Ba2AuAs (R-3m, No. 166) was studied in r2SCAN, where its volume of the conventional unit cell (hexagonal axes, Z = 3) equals 455.1 Å³.
Pd2BiSn (P-6m2, No. 187) was studied in r2SCAN, where its volume of the conventional unit cell (Z = 1) equals 85.33 Å³.
Within r2SCAN, Y4SiTe3 (Cmmm, No. 65) is found to have a volume of the conventional unit cell of 456.2 Å³ and a number of formula units Z of 2.
Within r2SCAN, Sr4Se2BrCl3 (Cm, No. 8) is found to have a volume of the conventional unit cell of 630.6 Å³, a number of formula units Z of 2 and a volume per atom of 31.53 Å³.
Within r2SCAN, PbHgTi2O6 (C2/c, No. 15) is found to have a volume of the conventional unit cell (40 atoms) of 622.0 Å³.
Within r2SCAN, BiGaO3 (R-3, No. 148) is found to have a volume of the conventional unit cell (hexagonal axes, 30 atoms) of 464.7 Å³.
Within r2SCAN+rVV10, YGa6 (P4/nbm) is found to have a volume of the conventional unit cell (14 atoms) of 260.5 Å³.
Ca2Zn3S3Te2 (R3m, No. 160) was studied in HSE06, where its volume of the conventional unit cell (hexagonal axes, Z = 3) equals 845.4 Å³.
Within r2SCAN, CuNi3O4 (C2/m) is found to have a volume of the conventional unit cell of 147.4 Å³ and a number of atoms in the cell of 16.
Within HSE06, BaSiO3 (P212121) is found to have a volume of the conventional unit cell of 323.6 Å³, a number of atoms in the cell of 20 and a volume per atom of 16.18 Å³.
Within r2SCAN+rVV10, CrSCl (I41md) is found to have a volume of the conventional unit cell (Z = 8) of 469.4 Å³ and a volume per atom of 19.56 Å³.
Within PBEsol, HfSnO4 (Pm, No. 6) is found to have a volume of the conventional unit cell of 69.51 Å³ and a number of atoms in the cell of 6.
Within r2SCAN, Sr5Mg2 (C2/c) is found to have a volume of the conventional unit cell (28 atoms) of 1319 Å³ and a volume per atom of 47.10 Å³.
TcN (Pm-3m, No. 221) was studied in vdW-DF2, where its volume of the conventional unit cell (Z = 3) equals 71.08 Å³ and its volume per atom equals 11.85 Å³.
Sc3AuN (R-3c, No. 167) was studied in r2SCAN, where its volume of the conventional unit cell (hexagonal axes, 30 atoms) equals 504.9 Å³.
Mo was studied in PBEsol+SOC, where its volume of the conventional unit cell equals 30.65 Å³ and its number of atoms in the cell equals 2.
orthorhombic MoO3 was studied in rev-vdW-DF2, where its volume of the conventional unit cell equals 206.1 Å³ and its number of formula units Z equals 4.
Within PET-MAD-S 1.6 (machine-learned potential), PbSiGe2 (P-4m2, No. 115) is found to have a volume of the conventional unit cell (4 atoms) of 105.1 Å³.
Within r2SCAN, BAsO4 (P-43n) is found to have a volume of the conventional unit cell of 509.4 Å³ and a number of formula units Z of 6.
Within HSE06, HfZr2Ru3Fe3Si3 (Imm2, No. 44) is found to have a volume of the conventional unit cell (Z = 2) of 329.1 Å³ and a volume per atom of 13.71 Å³.
Ba3AlBi3 (Cmce, No. 64) was studied in r2SCAN+rVV10, where its volume of the conventional unit cell equals 2258 Å³ and its number of atoms in the cell equals 56.
orthorhombic La2CuO4 was studied in r2SCAN, where its volume of the conventional unit cell (Z = 4) equals 381.6 Å³ and its volume per atom equals 13.63 Å³.
chalcopyrite AgAlS2 (I-42d) was studied in optPBE-vdW, where its volume of the conventional unit cell equals 349.7 Å³, its number of formula units Z equals 4 and its volume per atom equals 21.86 Å³.
Li12Ag36Po5Te2 (P-3, No. 147) was studied in r2SCAN, where its volume of the conventional unit cell (55 atoms) equals 1150 Å³.
InGa6As5Bi2 (Imm2, No. 44) was studied in r2SCAN, where its volume of the conventional unit cell equals 727.6 Å³, its number of atoms in the cell equals 28 and its volume per atom equals 25.99 Å³.
Within r2SCAN+rVV10, tetragonal CoSe (P4/nmm) is found to have a volume of the conventional unit cell (4 atoms) of 73.52 Å³.
Within r2SCAN+rVV10, KH2F4 (P-1, No. 2) is found to have a volume of the conventional unit cell (Z = 2) of 171.1 Å³.
Within PBEsol, Rh3PtGa2 (P2/m, No. 10) is found to have a volume of the conventional unit cell of 82.69 Å³ and a number of formula units Z of 1.
SbSCl (Pm, No. 6) was studied in r2SCAN+D4, where its volume of the conventional unit cell equals 86.73 Å³ and its number of atoms in the cell equals 3.
Bi2Sn4Se7 (C2/m) was studied in r2SCAN+rVV10, where its volume of the conventional unit cell (Z = 2) equals 739.7 Å³.
CSiO4 (P-3m1) was studied in PBE, where its volume of the conventional unit cell (12 atoms) equals 167.8 Å³.
Within B3LYP, LuSiO (R-3m) is found to have a volume of the conventional unit cell (hexagonal axes, Z = 6) of 302.5 Å³.